Simulation summary

r2SCAN run on cubic U4Ru7Ge6 in No. 229 finished: 6d orbital population per U atom (occupied states) = 2.8, centroid of the occupied U 6d PDOS (EF = 0) = -3.53 eV, 5f orbital population per U atom (occupied states) = 2.9, centroid of the occupied U 5f PDOS (EF = 0) = -0.94 eV, 4d orbital population per Ru atom (occupied states) = 7.2, centroid of the occupied Ru 4d PDOS (EF = 0) = -2.65 eV
r2SCAN run on SrTa2O6 in C2/m, (10-1) surface, ending in O over O and Ta, from the bulk band edges finished: E_vac − E_VBM = 7.35 eV
r2SCAN run on LaAu4In2 in I4/mmm finished: N(EF) including spin-orbit coupling = 0.29 per eV per atom
r2SCAN run on orthorhombic Pr3Ag4Sn4 in No. 71, (001) face, half a layer of Pr termination above PrSn2 finished: work function Φ = 2.68 eV
r2SCAN run on rhombohedral PtRhO2 in No. 166 finished: N(EF) including spin-orbit coupling = 0.10 per eV per atom, atomization energy per atom with SOC = 4.73 eV atom⁻¹
an optimally tuned hybrid (PBE-based) run on LaSiBO5 stillwellite in No. 144 finished: short-range HFX fraction αSR (tuned) = 32.8 %, position variance ⟨r²⟩ − ⟨r⟩² of the tuning Wannier function = 0.99 Å²
r2SCAN run on hexagonal Sc2CrRu3 in No. 194 finished: N(EF) = 0.85 per eV per atom
PBEsol run on monoclinic ordered K0.5Rb0.5GdSeS in No. 6, 2/2 superlattice finished: V/N = 28.0 Å³/atom